DFT results

At the PBEsol level, ordered GaAs0.8Sb0.2 (I-4m2) shows a conventional cell volume (20 atoms) of 475.7 Å³.
At the BEEF-vdW level, TaVO5 (P-1) shows a conventional cell volume (14 atoms) of 163.0 Å³.
According to r2SCAN, YZn5 (P6/mmm) has a conventional cell volume (6 atoms) of 99.24 Å³.
According to PBEsol, Ti3Mo (Cmmm) has a conventional cell volume (Z = 4) of 254.8 Å³.
At the RPBE level, GaSb (P4/mmm) shows a conventional cell volume of 156.0 Å³ and a number of formula units Z of 3.
At the SevenNet-0 (machine-learned potential) level, Co3Cu4Al5 (Cmm2) shows a conventional cell volume (24 atoms) of 318.5 Å³.
According to r2SCAN, Ca3Ni5Ga (Imma) has a conventional cell volume of 563.8 Å³ and a number of atoms in the cell of 36.
According to PBE, Zn2BeO3 (Cc) has a conventional cell volume (24 atoms) of 245.3 Å³.
At the AM05 level, Al4PAsSb2 (P3m1) shows a conventional cell volume of 203.3 Å³ and a number of atoms in the cell of 8.
According to HSEsol, Pb7O4(BO3)Br3 (C2/c) has a conventional cell volume (Z = 8) of 3012 Å³ and a volume per atom of 20.92 Å³.
According to r2SCAN, SrLaCuGaO5 (Cm) has a conventional cell volume of 487.8 Å³ and a number of formula units Z of 4.
At the HSE06 level, Y2ZnIn (I4/mmm) shows a conventional cell volume (Z = 2) of 199.3 Å³.